Formula, Space group, Functional, Remark, Cell volume V (Z = 4) [Å³]
VSe, Fm-3m, r²SCAN, not the ground state, 156.1